First-principles data

| formula | space group | case | theory | remark | result |
|---|---|---|---|---|---|
| CdMgSSe | R3m, no. 160 | - | r²SCAN | - | ΔE_f -1.2 eV/atom |
| Sb7O5F11 | C2, no. 5 | - | HSE | - | calculated bandgap energy 4.8 eV |
| K2CdPb | Cmcm, no. 63 | - | PET-MAD-S 1.6 (machine-learned potential) | - | wavenumber of the lowest-lying optical phonon at the Brillouin zone centre (negative if imaginary) 34.50 cm-1 |
| 6R-calcium disilicide | - | conduction electrons | r2SCAN+SOC | The undoped crystal's own electrons and holes change the coefficient by 10 μV/K or more up to 10²¹ per cm³ at 300 K, up to 10²¹ at 600 K and up to 10²¹ at 900 K, and the second set's often at heavier doping and lower temperature too. Those values hang on the overlap, and on giving electrons and holes the same relaxation time. r2SCAN can close a real gap. HSE06 gives these bands no gap | largest ratio of power factor to scattering time at 600 K 5.8 ×10¹⁰ W/(m K² s) |
| CaRhO6I | P312, no. 149 | at the lattice parameters of BaRhO6I | HSE | - | calculated minimum direct band gap 3.053 eV |
| TlCu4Se3 | P4/mmm, no. 123 | - | r²SCAN | - | wavelength at the reflectance minimum 510 nm; reflectance at the dip minimum 29 % |
| SrAu2GaSn | I-4m2 | - | r²SCAN | - | reflectance at 450 nm 47 %; reflectance at 550 nm 68 %; reflectance at 633 nm 73 %; reflectance at 650 nm 73 % |
| AuGaTe2 | I-42d, no. 122 | at the lattice parameters of AuAlTe2 | rev-vdW-DF2 | - | wavenumber of the lowest-lying optical phonon at the Brillouin zone centre (negative if imaginary) -30.39 cm-1 |